Calculated properties

Q: What does r2SCAN+rVV10 give for AgTmTe2 in P3m1?
A: The cell volume V is 123.0 Å³ and the number of formula units Z is 1.

Task: estimate the PET-OMat-S (machine-learned potential) result for ordered Hf₀.₇₅Zr₀.₂₅PdGe in Cm.
Answer: unit cell volume 426.0 Å³, number of atoms in the cell 24 and volume per atom 17.75 Å³

Q: What does SevenNet-0+D3(BJ) (machine-learned potential) give for KO₃Br in R3m?
A: The volume of the conventional unit cell (hexagonal axes) is 259.1 Å³ and the number of formula units Z is 3.

Q: What does r2SCAN meta-GGA give for AgBTeSe in I2₁2₁2₁?
A: The unit cell volume is 344.9 Å³, the number of atoms in the cell is 16 and the volume per atom is 21.56 Å³.

Q: What does vdW-DF3-opt1 give for GaScB₂N₄ in I4̄m2?
A: The conventional cell volume is 157.2 Å³ and the number of formula units Z is 2.

Q: What does r2SCAN meta-GGA give for Co3IrN in Pm-3m?
A: The volume of the conventional unit cell (Z = 1) is 53.45 Å³.

Q: What does PET-OMat-S (machine-learned potential) give for BaPbSn₂S₄ in C2/m?
A: The volume of the conventional unit cell is 449.4 Å³ and the number of atoms in the cell is 16.

Task: estimate the PET-OMat-S (machine-learned potential) result for MgZnSn₂As₄ in Pc.
Answer: unit cell volume 440.2 Å³ and number of formula units Z 2